DFT results

monoclinic Al<sub>3</sub>AsSe<sub>3</sub> (space group Cm) / r²SCAN+rVV10 and r²SCAN / hole Frohlich coupling 1.12 / hole polaron binding 45 meV / hole polaron mass 1.4 m_e / mean longitudinal polar phonon 37 meV
monoclinic B<sub>3</sub>H<sub>8</sub>K (space group P2<sub>1</sub>/m) / DFT-r2SCAN / hole Frohlich coupling 7.42 / mean longitudinal polar phonon 25 meV
delafossite-type CuN<sub>2</sub>Ta / DFT-r2SCAN / hole Frohlich coupling 0.675 / hole polaron binding 35 meV / hole polaron mass 0.43 m_e / mean longitudinal polar phonon 52 meV
wurtzite-derived MoN<sub>4</sub>Zn<sub>3</sub> / DFT-r2SCAN / hole Frohlich coupling 1.27 / hole polaron binding 90 meV / hole polaron mass 2.0 m_e / mean longitudinal polar phonon 70 meV
tetragonal ordered Sn<sub>0.25</sub>Ge<sub>0.5</sub>Si<sub>0.25</sub> (space group I-42d) / DFT-r2SCAN / hole Frohlich coupling 0.016 / hole polaron binding 0.30 meV / mean longitudinal polar phonon 18 meV
monoclinic K<sub>3</sub>NpO<sub>4</sub>(OH)<sub>2</sub>·2H<sub>2</sub>O (space group P2<sub>1</sub>/c) / DFT-r2SCAN / hole Frohlich coupling 9.00 / mean longitudinal polar phonon 45 meV
orthorhombic MgP<sub>2</sub>Si (space group Pna2<sub>1</sub>) / DFT-r2SCAN / hole Frohlich coupling 0.413 / hole polaron binding 23 meV